formula & symmetry & case & theory & result & measured \\
\hline
Ag5SiO4 & Pnnm, orthorhombic & (100) surface, 2 Ag termination above Ag2O, from the bulk band edges & DFT-HSE06 & surface electron affinity χ 4.42 eV & - \\
Cs2SrCrI6 & C2/m, monoclinic & - & r²SCAN+U+rVV10 shifted to the HSE06 gap & refractive index n for 589 nm light polarised at 45° to the c axis 1.88; n (E ∥ b, λ = 589 nm) 1.93; index of refraction at 38° to the a-axis for a wavelength of 589 nm 1.96 & - \\
Ba2MgAg3As4 & P-4m2, tetragonal & - & DFT-r2SCAN & magnitude of the Mg quadrupole coupling constant 0.378 MHz; highest Mg NQR frequency 0.113 MHz & - \\
CdCl2-type NiCl2 & - & - & r²SCAN+U+rVV10 & E_form -1.04 eV atom⁻¹ & formation enthalpy -305.3 kJ/mol (298 K) \\
layered perovskite K2MgF4 & - & - & DFT-r2SCAN & ⟨V_Bader⟩(K) 18.7 Å3; ⟨V_Bader⟩(Mg) 4.4 Å3; ⟨V_Bader⟩(F) 15.2 Å3 & - \\
Mo2RhNi & Pmmm, orthorhombic & - & DFT-HSE06 & computed band-gap energy 0.00 eV & - \\
Cs5SbO4F2 & Amm2, orthorhombic & - & r²SCAN+rVV10 & electron effective mass m* 0.52 m_0 & - \\
La3Mo4O16F & P-1, triclinic & H at an interstitial site (H_i) & r²SCAN with HSE06 band edges & (+/0) donor level above the valence band 3.83 eV; (+/0) donor level below the conduction band 1.26 eV; (0/−) acceptor level above the valence band 4.37 eV; (0/−) acceptor level below the conduction band 0.72 eV & - \\